[optPBE-vdW] MgMnO₃ ilmenite (remark: not the ground state): unit-cell volume (hexagonal axes) = 297.5 Å³, number of formula units Z = 6
[r2SCAN+D3(BJ)-ATM] N6 Zn1 (space group P2₁/c, No. 14): cell volume (28 atoms) = 379.2 Å³
[r2SCAN] Co1 Pd7 (space group Fm3̄m, No. 225): unit cell volume (Z = 4) = 468.4 Å³
[rVV10] S3 Se1 Sn4 Te4 (space group P3m1, No. 156): conventional cell volume = 341.7 Å³, number of formula units Z = 1
[PBE+D3] Ag2In2GeSe6 (space group Cc): cell volume V (Z = 4) = 1133 Å³
[PET-MAD-S 1.6 (machine-learned potential)] As1 S2 Sc3 (space group C2/m, No. 12): unit cell volume = 223.5 Å³, number of atoms in the cell = 12
[r2SCAN] Al1 Cu1 Mg1 (space group Imma, No. 74): unit cell volume = 186.0 Å³, number of formula units Z = 4
[r2SCAN] Hg1 O6 Ru2 (space group P3̄1m, No. 162): unit cell volume = 111.8 Å³, number of atoms in the cell = 9, volume per atom = 12.42 Å³
[r2SCAN] N4 Sc4 Zr1 (space group I4/m, No. 87): volume of the unit cell = 232.8 Å³, number of atoms in the cell = 18
[rVV10] Se4 Ta1 Zr1 (space group C2/m, No. 12): unit cell volume = 291.7 Å³, number of formula units Z = 2
[r2SCAN] C3 K2 O4 Ti5 (space group R3̄m, No. 166): unit cell volume (hexagonal axes) = 476.3 Å³, number of atoms in the cell = 42
[r2SCAN] ZnMnS2 (space group P3m1): volume of the conventional unit cell (Z = 1) = 82.12 Å³
[PBEsol] InN (space group F-43m): unit cell volume = 123.3 Å³, number of formula units Z = 4
[PBEsol] Cu1 Ga4 La2 Pd3 (space group P4̄m2, No. 115): unit-cell volume = 188.9 Å³, number of atoms in the cell = 10, volume per atom = 18.89 Å³
[r2SCAN+rVV10] Al2 B2 N3 P1 (space group P6̄m2, No. 187): volume of the unit cell = 122.4 Å³, number of formula units Z = 1, volume per atom = 15.30 Å³
[PBEsol] Ge1 Si3 Ta1 W1 (space group Cm, No. 8): unit cell volume = 170.8 Å³, number of formula units Z = 2
[r2SCAN+U] Cu3 Gd1 O7 Sr2 (space group Pmmm, No. 47): unit cell volume = 164.5 Å³, number of formula units Z = 1, volume per atom = 12.65 Å³
[PBE+D3(BJ)] Al2TeSe (space group R3m): unit-cell volume (hexagonal axes) = 328.5 Å³, number of atoms in the cell = 12
[PET-OMAD-S (machine-learned potential)] Hg1 Pb3 Se2 Te2 (space group R3̄m, No. 166): cell volume (hexagonal axes, Z = 3) = 700.7 Å³
[PET-OMAD-S (machine-learned potential)] S5 V2 (space group I4/mmm, No. 139): cell volume V (14 atoms) = 394.8 Å³, volume per atom = 28.20 Å³
[r2SCAN] α-cristobalite GeO2 (space group P41212): unit cell volume (Z = 4) = 176.6 Å³, volume per atom = 14.72 Å³
[PET-OMAD-S (machine-learned potential)] Bi (space group Im-3m): volume of the conventional unit cell = 59.77 Å³, number of atoms in the cell = 2
[MACE-MPA-0 (machine-learned potential)] In3 Lu1 (space group Pm3̄m, No. 221): unit cell volume (Z = 1) = 97.20 Å³
[r2SCAN+U] Ba1 Fe1 O3 (space group C2/c, No. 15): unit cell volume = 270.4 Å³, number of atoms in the cell = 20, volume per atom = 13.52 Å³